rhombohedral Ba2AuO2Br [R-3m, rhombohedral] by r²SCAN+rVV10 => cell volume (hexagonal axes) 478.4 Å³, number of formula units Z 3, volume per atom 26.58 Å³
trigonal In4AlBN6 [P3m1, trigonal] by PET-MAD-S 1.6 (machine-learned potential) => cell volume 157.5 Å³, number of atoms in the cell 12, volume per atom 13.12 Å³
Si4Se9 [P21] by r²SCAN+rVV10 => cell volume 1453 Å³, number of atoms in the cell 52
tetragonal Cu2NF [P-4m2, tetragonal] by LDA => cell volume (4 atoms) 43.95 Å³